optB88-vdW predicts that the neutral point defect V(Pt) in tetragonal Ir₃PtAl₄ (P4/mmm, No. 123) (32-atom cell) has a DOS within ~0.4 eV of E_F of 0.225 states/eV per atom.
r²SCAN predicts that Ca2Ir2GaSn3 (Cm) has an average Bader charge of Ca of 1.39 e, an average Bader charge of Ir of -1.60 e, an average Bader charge of Ga of 0.15 e and an average Bader charge of Sn of 0.09 e.